First-principles data

Cd2Zn2S3Te (R3m), -1% biaxial strain in the (0001) plane / MACE-MPA-0 (machine-learned potential) / lowest optical phonon at the zone centre (negative if imaginary) 25.95 cm⁻¹
tetragonal Ga₂TeSe₂ (I4₁md), T/K = 300 / r²SCAN+rVV10 / cubic forces at classical thermal displacements percent of harmonic 19 / four phonon percent of heat carrying phonons scattering 14 / tunnelling percent of conductivity 2
monoclinic Zr₂TiNiPd₃As₄ (Pm) / r²SCAN (remark: metallic, and in good metals electrons carry most of the heat) / bulk over shear modulus 2.40 / longitudinal sound speed 5.18 km/s / transverse sound speed 2.68 km/s / mean sound speed 3.00 km/s / Debye temperature 346 K / minimum lattice thermal conductivity 0.88 W/(m K)
cubic TaMn₄Ga (F4̄3m) / r²SCAN / sizes of spin moments (with spin-orbit coupling, Mn) 2.30 μB
Ca2BiVO6 (Cmc21), Bi vacancy / r²SCAN with HSE06 band edges / unpaired electrons (charge +2) 1 / unpaired electrons (charge +1) 0.00 / unpaired electrons (charge 0) 1 / unpaired electrons (charge -1) 0.00 / unpaired electrons (charge -2) 1 / unpaired electrons (charge -3) 0.00
rhombohedral NaTcF₆ (R3̄) / r²SCAN / site moments (Tc) 1.10 μB / site moments (F) 0.05 μB
orthorhombic CsAuHgS₂ (Cmme) / r²SCAN / formation energy -0.65 eV/atom
orthorhombic Nb₂VSb (Ama2) / r²SCAN / mean Bader basin volume (Nb) 16.6 Å³ / mean Bader basin volume (V) 12.8 Å³ / mean Bader basin volume (Sb) 23.1 Å³
cubic TiMo₂Ru (F4̄3m), at 9 GPa / N12 / lowest optical phonon at the zone centre (negative if imaginary) 185.9 cm⁻¹
tetragonal CaAg₄Au₄ (I4/mmm) / r²SCAN / absorption of a small sphere in water (400 to 700 nm) 37 μm²/μm³ / absorption of a small sphere in water (700 to 1350 nm) 3.2 μm²/μm³
Mg2Ga3AlO8 (R3m) / GGA-PBEsol / formation energy -2.36 eV/atom
monoclinic KNaNb₂O₆ (Pm) / r²SCAN / nearest neighbours (Nb–O) 1.85 Å / nearest neighbours (Na–O) 2.49 Å / nearest neighbours (K–O) 2.72 Å
1L-MoTe₂ supported on RuAl(110) / r²SCAN+rVV10 / unrelaxed work of separation 1.65 J/m² / spacing 2.58 Å / work function of the contact 4.85 eV / change of vacuum level on adding the sheet -0.563 eV
antiperovskite Mg₃BiN, conduction electrons / HSE06 + spin-orbit coupling / highest power factor over relaxation time (300 K) 7.7 ×10¹⁰ W/(m K² s) / highest power factor over relaxation time (600 K) 28 ×10¹⁰ W/(m K² s) / highest power factor over relaxation time (900 K) 58 ×10¹⁰ W/(m K² s)
ReO3-type AlF₃ / r²SCAN+rVV10 / computed least direct gap 9.44 eV; vs expt.: AlF3 (R-3c): band gap = 11.0 eV (approximate value)
Nd2Zr2O7 (Fd-3m) / HSE (remark: 4f levels left out) / computed least direct gap 5.17 eV
Sc2ZnGa (P4/mmm) / r²SCAN / computed band gap 0.00 eV
monoclinic V₂Rh₅Pt₅ (C2/m) / r²SCAN (remark: metallic, and in good metals electrons carry most of the heat) / bulk over shear modulus 2.00 / longitudinal sound speed 5.42 km/s / transverse sound speed 2.97 km/s / mean sound speed 3.31 km/s / Debye temperature 407 K / minimum lattice thermal conductivity 1.1 W/(m K)
CaLaAu (I4mm) / r²SCAN / cohesive energy 3.70 eV/atom / density 6.70 g/cm³ / formation energy with spin-orbit coupling -0.563 eV/atom
cubic SrCaB₁₂ (Fm3̄m) / r²SCAN / colour CIELAB (L*) 62 / colour CIELAB (a*) -3 / colour CIELAB (b*) -5 / colour CIELAB (C*) 6
orthorhombic CsUTiTe₅ (Pmma) / r²SCAN+rVV10 / nearest neighbours (Ti–Te) 2.78 Å / nearest neighbours (Te–Te) 3.07 Å / nearest neighbours (U–Te) 3.09 Å / nearest neighbours (Cs–Te) 3.92 Å
rhombohedral GaBiTe₂(101̄0) (R3̄m), 7.6 Å thick film / LDA / surface ionization energy 4.91 eV
tetragonal Pu₂Pd₂In (P4/mbm) / r²SCAN / largest spin moment within a sphere 4.90 μB / best other order less best altermagnet -36 meV per magnetic atom
grossite (CaAl₄O₇) / r²SCAN / rms displacement along one axis at 298 K (Ca) 0.085 Å / rms displacement along one axis at 298 K (Al) 0.071 Å / rms displacement along one axis at 298 K (O) 0.087 Å
monoclinic Nb₂NiTe₆ (C2/m) / r²SCAN+rVV10 / absorption of a small sphere in water (400 to 700 nm) 12 μm²/μm³ / absorption of a small sphere in water (700 to 1350 nm) 4.3 μm²/μm³
monoclinic Ba₃AgNb₂O₉ (C2/m) / r²SCAN / nearest neighbours (Nb–O) 1.88 Å / nearest neighbours (Ag–O) 2.15 Å / nearest neighbours (Ba–O) 2.84 Å
monoclinic HfSn₂PtS₈ (P2/m) / r²SCAN+D3(BJ) / volume 22.1 Å³/atom
hexagonal Pd₆SnSb₂ (P6̄2m) / r²SCAN / nearest neighbours (Pd–Sb) 2.64 Å / nearest neighbours (Pd–Sn) 2.72 Å
Th(SO4)(OH)2 (Pnma) / r²SCAN / static dielectric constant 9.0
La6Ge2Te3S (P-1), neutral La interstitial, 36-atom cell / WC / density of states within about 0.4 eV of the Fermi level 0.470 states/eV per atom
Cs3Bi2I3Cl6 (P-3m1) / r²SCAN+rVV10 / nearest neighbours (Bi–Cl) 2.58 Å / nearest neighbours (Bi–I) 3.16 Å / nearest neighbours (Cs–Cl) 3.66 Å / nearest neighbours (Cs–I) 4.05 Å
tetragonal Ba₂PtH₄ (I4/mmm) / BEEF-vdW (remark: doubtful) / hole mass (harmonic mean over directions) 1.146 m_e